At the r2SCAN+rVV10 level, TiZrSe₄ in P2/c, #13 shows a net moment of 0.00 μB/formula unit.
At the r2SCAN+rVV10 level, CaBi2O4 in C2/m shows a net moment of 0.00 μB/formula unit.
According to r²SCAN, Re₂WB in Cmcm, #63 has a net moment of 0.00 μB/formula unit.
According to HSE06+D3, Sn2SbS2I3 in Cmc21 has a net moment of 0.00 μB/formula unit.
At the PBE level, MgTi8H7 in P-3m1 shows a net moment of 0.00 μB/formula unit.
According to r2SCAN+U, FeCo₃Ca₆O₁₂ in C2, #5 has a net moment of 0.00 μB/formula unit.
According to r2SCAN+rVV10, LaAcBr2 in P-3m1 has a net moment of 0.00 μB/formula unit.
According to r2SCAN+rVV10, TiZr₃Sr₄O₁₂ in I4mm, #107 has a net moment of 0.00 μB/formula unit.
At the r²SCAN level, Ni₂Mn in Immm, #71 (remark: the magnetic order is undecided) shows a net moment of 0.00 μB/formula unit.
At the r2SCAN+rVV10 level, TlCuMn2Te4 in Imm2 shows a net moment of 8.23 μB/formula unit.
According to rVV10, C₈H₅NiS₅ in P2₁, #4 (remark: other calculations of this phase find no net moment) has a net moment of 1.00 μB/formula unit.
At the r²SCAN level, Fe₄LuGe₂ in Pnnm, #58 shows a net moment of 9.61 μB/formula unit.
At the r²SCAN level, AgCoTi₂ in P4/mmm, #123 shows a net moment of 2.02 μB/formula unit.
At the r²SCAN level, orthorhombic CrB shows a net moment of 0.00 μB/formula unit.
At the r²SCAN level, MnFe2Co2 in P-1 (remark: another spin order may be lower) shows a net moment of 12.13 μB/formula unit.
At the optB88-vdW level, RuCs₂F₂I₃Br in Fmm2, #42 (remark: another spin order may be lower) shows a net moment of 2.00 μB/formula unit.
According to HSE06, TaInF₆ in Fm3̄m, #225 has a net moment of 0.00 μB/formula unit.
At the r2SCAN+U level, rutile-type FeO₂ shows a net moment of 0.00 μB/formula unit.
According to r²SCAN, PuK₆O₆ in R3̄, #148 has a net moment of 2.00 μB/formula unit.
According to PBEsol, CoFe₅Mn₂ in I4mm, #107 (remark: another spin order may be lower) has a net moment of 14.86 μB/formula unit.
At the r²SCAN level, RbNa2CrO3 in Pnma (remark: another spin order may be lower) shows a net moment of 3.00 μB/formula unit.
According to r²SCAN, PrCd3O5 in Cmcm (remark: 4f moments left out; the magnetic order is undecided) has a net moment of 1.0 μB/formula unit.
According to r²SCAN, Y₃NaSi₄ in Pmmn, #59 has a net moment of 0.00 μB/formula unit.
According to r²SCAN, PtRh₂Fe₃ in P4/mmm, #123 has a net moment of 0.00 μB/formula unit.